Calculated properties

According to DFT-r2SCAN, TaNbIr2Sn2 [Pm] has an E_form of -0.6 eV atom⁻¹. According to DFT-r2SCAN, Ba3PbTa2O9 [P-3m1] has an E_form of -3.0 eV atom⁻¹. According to r2SCAN+rVV10, Sr3Ag6Sn5 [Immm] has an E_form of -0.4 eV atom⁻¹. According to DFT-r2SCAN, SrMg2Zn2Ga2 [R-3m] has an E_form of -0.3 eV atom⁻¹. According to DFT-r2SCAN, Y2HfPd9 [P4/mmm] has an E_form of -0.9 eV atom⁻¹. According to DFT-PBEsol, AgNaSn2Br6 [R3] has an E_form of -0.9 eV atom⁻¹. According to DFT-r2SCAN, LaCoTeO6 [P6_322] has an E_form of -2.0 eV atom⁻¹. At the DFT-r2SCAN level, Nb2RhB2 [P4/mnc] shows an E_form of -0.7 eV atom⁻¹. At the DFT-HSE06 level, HfCrSi [Pnma] (remark: doubtful: it includes the strain energy of another functional's geometry) shows an E_form of -0.3 eV atom⁻¹. At the DFT-r2SCAN level, Sc2TaCo3 [Cmmm] shows an E_form of -0.3 eV atom⁻¹. According to r2SCAN+U, CrSn(SO4)2 [C2/m] has an E_form of -1.6 eV atom⁻¹. At the DFT-r2SCAN level, Sr6Mg16Zn7 [Fm-3m] shows an E_form of -0.1 eV atom⁻¹. According to r2SCAN+rVV10, SrY2Se4 [Pnma] has an E_form of -2.3 eV atom⁻¹. At the DFT-r2SCAN level, TaMo3 [P2_1/m] shows an E_form of -0.1 eV atom⁻¹. According to DFT-r2SCAN, HfTa3Ga2 [P4/mmm] has an E_form of -0.3 eV atom⁻¹. When CrCl3 (C2/m) is measured, the formation enthalpy is -570.3 kJ/mol (monoclinic, 298 K). At the B3LYP level, monoclinic CrCl3 (remark: it relaxed far from the starting structure) shows an E_form of -1.5 eV atom⁻¹. At the DFT-PBEsol level, Cs4CdZnSn2 [C2/m] shows an E_form of -0.2 eV atom⁻¹. According to r2SCAN+rVV10, TaIBr3 [Immm] has an E_form of -0.9 eV atom⁻¹. At the LAK level, Au2CdGeS4 [Pmn2_1] (remark: doubtful: it includes the strain energy of another functional's geometry) shows an E_form of -0.4 eV atom⁻¹. At the DFT-r2SCAN level, IrPdIn2 [P4/mmm] shows an E_form of -0.4 eV atom⁻¹. At the r2SCAN+U level, Li2PuF6 [P-31m] shows an E_form of -3.6 eV atom⁻¹. At the DFT-r2SCAN level, MoP [P-6m2] shows an E_form of -0.7 eV atom⁻¹. At the DFT-HSE06 level, HfZr3Si2C6 [P3m1] (remark: doubtful: it includes the strain energy of another functional's geometry) shows an E_form of -0.1 eV atom⁻¹. According to r2SCAN+rVV10, Fr2PdI2Cl4 [I4/mmm] has an E_form of -1.3 eV atom⁻¹. According to DFT-r2SCAN, RbCuNpS3 [Cmcm] has an E_form of -1.6 eV atom⁻¹. At the DFT-r2SCAN level, CsMnHfS3 [Cmcm] shows an E_form of -1.5 eV atom⁻¹. According to DFT-PBEsol, Pb3SeSI2 [Cm] (1 + 1 superlattice) has an E_form of -0.6 eV atom⁻¹. According to DFT-HSE06, Ca2NiAuIn4 [Amm2] has an E_form of -0.5 eV atom⁻¹. At the DFT-PBEsol level, Cd2Zn2SeTe3 [Fmm2] shows an E_form of -0.4 eV atom⁻¹. At the DFT-r2SCAN level, Ti2Nb6Rh [C2/m] shows an E_form of -0.1 eV atom⁻¹. According to MS2, PbHfSe3 [Pm-3m] has an E_form of -0.7 eV atom⁻¹. At the DFT (LDA) level, Cr2Pd2AgAu3 [Fmmm] (remark: doubtful: it includes the strain energy of another functional's geometry) shows an E_form of 0.1 eV atom⁻¹.